DFT results

1. monoclinic IrLiK3O4 in C2/c: r2SCAN meta-GGA electron mass (along b) 38 m_e
2. GaAlTe3 in Cc: r²SCAN+rVV10 electron mass (along [101]) 0.17 m_e, electron mass (along [10−1]) 0.31 m_e, electron mass (along b) 0.36 m_e
3. rhombohedral HoNa3Br6 in R3: r²SCAN+rVV10 electron mass (in the ab plane) 2.6 m_e, electron mass (along c) 14 m_e
4. Sr3Mg2Cu2As4 in P-3m1: r2SCAN meta-GGA electron mass (in the ab plane) 0.67 m_e, electron mass (along c) 0.88 m_e